Computed values

formula & symmetry & functional & result \\
\hline
CdHgZn$_2$TeSe$_3$ & No. 8 & r²SCAN & cell volume V 436.8 Å³; number of formula units Z 2 \\
Ca$_2$BeSbBi & No. 36 & PET-OMAD-S+D3(BJ) (machine-learned potential) & cell volume V 497.2 Å³; number of formula units Z 4; volume per atom 24.86 Å³ \\
SrNiCuSi & No. 186 & r²SCAN & cell volume V 151.4 Å³; number of atoms in the cell 8 \\
ZrMoMnOs & No. 119 & GGA-PBE & cell volume V (8 atoms) 125.7 Å³ \\
Ba$_3$SrNiO$_5$ & No. 129 & r2SCAN+U & cell volume V (Z = 2) 363.6 Å³; volume per atom 18.18 Å³ \\
Cs$_2$FBr & No. 127 & GGA-PBEsol & cell volume V 271.8 Å³; number of atoms in the cell 8 \\
NaCl-type terbium nitride & - & PET-OMat-S (machine-learned potential) & cell volume V 120.8 Å³; number of formula units Z 4; volume per atom 15.10 Å³ \\
Ba2LaRuO6 & C2/m, monoclinic & r²SCAN & cell volume V 313.6 Å³; number of atoms in the cell 20 \\
Ti3Co2 & P4/mmm & r²SCAN & cell volume V (10 atoms) 140.6 Å³; volume per atom 14.06 Å³ \\
manganese disilicide (MnSi$_2$) & No. 139 & r²SCAN & cell volume V (Z = 2) 69.78 Å³ \\
Mg$_9$Mo$_3$O$_{16}$ & No. 3 & r2SCAN+U & cell volume V (Z = 1) 311.6 Å³; volume per atom 11.13 Å³ \\
TlNaAg$_2$Se$_2$ & No. 164 & PET-MAD-S 1.6 (machine-learned potential) & cell volume V 146.8 Å³; number of formula units Z 1 \\
BaCaSr$_4$In$_2$O$_2$ & No. 139 & r2SCAN+D3(BJ) & cell volume V 550.1 Å³; number of formula units Z 2; volume per atom 27.51 Å³ \\
Ge6Sn2Se7Te & Pm & GGA-PBEsol & cell volume V 375.7 Å³; number of formula units Z 1; volume per atom 23.48 Å³ \\
bytízite (Cu$_3$SbSe$_3$) & - & B3LYP & cell volume V (28 atoms) 647.6 Å³ \\
1T-LiTiSe$_2$ & No. 164 & MACE-MPA-0 (machine-learned potential) & cell volume V (4 atoms) 74.49 Å³; volume per atom 18.62 Å³ \\
C$_4$O$_2$S$_4$ & No. 14 & rVV10 & cell volume V (Z = 2) 329.8 Å³ \\
ordered CuBSe$_{1.5}$S$_{0.5}$ & No. 5 & r²SCAN & cell volume V (16 atoms) 258.2 Å³ \\
L12 Ni3Ge & Pm-3m & r²SCAN & cell volume V 44.08 Å³; number of atoms in the cell 4; volume per atom 11.02 Å³ \\
ordered AlP$_{0.4}$As$_{0.6}$ & No. 119 & GFN1-xTB (tight binding) & cell volume V (20 atoms) 430.6 Å³; volume per atom 21.53 Å³ \\
ordered Cs$_{0.5}$Rb$_{0.5}$AuI$_3$ & No. 119 & r2SCAN+rVV10 & cell volume V 801.6 Å³; number of atoms in the cell 20 \\
Ba$_3$ZnN$_2$O & No. 123 & r²SCAN & cell volume V (Z = 1) 154.6 Å³ \\
Ge$_2$ZrSnS$_2$Se$_6$ & No. 1 & r2SCAN+rVV10 & cell volume V (Z = 1) 294.4 Å³ \\
chalcostibite copper antimony disulfide & - & GGA-PBE & cell volume V 341.6 Å³; number of formula units Z 4 \\